Computed values

Crystal & Symmetry & Method & Formation energy from the elements [eV/atom] \\
\hline
SrY4Si3O13 & P1 & r²SCAN & -3.56 \\